orthorhombic Bi2Se3 in Pnma, Bi on Se's site, site 4c at 0.22 0.25 0.3 by r2SCAN+rVV10 with HSE06 band edges (remark: further charges may be stable) → (3+/+) transition level above the valence band 0.70 eV, (3+/+) transition level below the conduction band 0.83 eV, (+/−) transition level above the valence band 0.93 eV, (+/−) transition level below the conduction band 0.60 eV
Li$_{2}$HfF$_{6}$ in P$\bar{3}$1m, No. 162, sulfur-for-fluorine substitution by r2SCAN with HSE06 band edges (remark: further charges may be stable) → acceptor ionization energy (0/−) 5.21 eV, (0/−) acceptor level below the conduction band 4.69 eV
Zn3O(SO4)2 in P21/m, C on O's site, site 2e at 0.63 0.25 0.26 by hybrid DFT (HSE06) → (2+/+) double donor level above the valence band 1.80 eV, (2+/+) double donor level below the conduction band 3.82 eV, (+/0) donor level above the valence band 2.32 eV, donor ionization energy (+/0) 3.30 eV, acceptor ionization energy (0/−) 4.02 eV, (0/−) acceptor level below the conduction band 1.60 eV
MgHgSe2 in P-4m2, F on Se's site by r2SCAN+rVV10 with HSE06 band edges → (+/−) transition level above the valence band 1.29 eV, (+/−) transition level below the conduction band 0.22 eV